When BaLa2C6 (#69) is calculated with r2SCAN+rVV10, the unit cell volume (36 atoms) is 687.6 Å³.

We ran r2SCAN+rVV10 on CsRbI2 (#166) and found that its unit-cell volume (hexagonal axes) is 629.5 Å³, its number of formula units Z is 3 and its volume per atom is 52.46 Å³.

We ran r2SCAN on GeSi3 (Pmc21) and found that its cell volume V is 165.4 Å³ and its number of formula units Z is 2.

We ran AM05 on La2MgPb (#225) and found that its unit cell volume is 483.5 Å³, its number of atoms in the cell is 16 and its volume per atom is 30.22 Å³.

We ran SevenNet-0 (machine-learned potential) on cubic BaTiO3 (Pm-3m) and found that its unit cell volume is 65.72 Å³, its number of atoms in the cell is 5 and its volume per atom is 13.14 Å³.

We ran r2SCAN+rVV10 on Sr4CoCuAg2N2 (#139) and found that its cell volume (Z = 2) is 424.3 Å³ and its volume per atom is 21.21 Å³.

When Nd2NiSb4 (#115) is calculated with r2SCAN+rVV10, the volume of the unit cell (Z = 1) is 182.5 Å³.

We ran MACE-MPA-0 (machine-learned potential) on TlGaPAs (#119) and found that its volume of the conventional unit cell is 820.9 Å³ and its number of formula units Z is 8.